{"formula": "Cu2HgSiS4", "sg": "I-42m, #121", "xc": "DFT (LDA)", "unit-cell volume [Å³]": 291.5, "number of atoms in the cell": 16, "volume per atom [Å³]": 18.22}